Simulation summary

Compound; Functional; Remark; Phonon contribution to the entropy at 300 K [k_B per atom]; Energy of zero-point motion [meV atom⁻¹]
glassy 44.2Al₂O₃·29.5ZnO·10.9Na₂O·15.5SiO₂; r2SCAN+rVV10; a learned potential made the glass; 2.00; 83.3
glassy Ge₃₁Sb₂₂Se₄₇; r2SCAN+rVV10; a learned potential made the glass; 5.05; 24.8
glassy Ge₁₄Te₈₆; r2SCAN+rVV10; a learned potential made the glass; 6.01; 17.9
glassy Ge₂₃Te₉Se₆₈; r2SCAN+rVV10; a learned potential made the glass; 5.03; 26.9
glassy 42.6Ta₂O₅·21.3Ga₂O₃·36.1ZnO; r2SCAN+rVV10; a learned potential made the glass; 2.49; 69.5
glassy Ga₁₁Te₈₉; r2SCAN+rVV10; a learned potential made the glass; 6.04; 17.6
amorphous As29Sb22Se30Te19; r2SCAN+rVV10; a learned potential made the glass; 5.39; 22.4
amorphous Sn76Mg18Ga6 oxide; r2SCAN+rVV10; a learned potential made the glass; 2.29; 69.5
amorphous Fe45B30Co25; r2SCAN meta-GGA; a learned potential made the glass; 2.72; 54.8
glassy Ge₁₉Te₄₄S₃₇; r2SCAN+rVV10; "a learned potential made the glass; the alloy has partly unmixed"; 4.83; 30.7
amorphous Ge32Te50Se13S5; r2SCAN+rVV10; a learned potential made the glass; 5.36; 23.3
glassy Ge₃₃.₃₃Se₆₆.₆₇; r2SCAN+rVV10; a learned potential made the glass; 4.76; 28.9
amorphous Ge24Ga12Se64; r2SCAN+rVV10; a learned potential made the glass; 4.69; 28.5
amorphous B66N26C8 at 3.087 g/cm³; r2SCAN+rVV10; "a learned potential made the glass; the glass is under strong stress"; 0.637; 143
glassy Sb₃₆Te₃₁Se₃₃; r2SCAN+rVV10; a learned potential made the glass; 5.76; 19.2
amorphous Hf60Al40 oxynitride with 41% N; r2SCAN+rVV10; a learned potential made the glass; 2.15; 76.6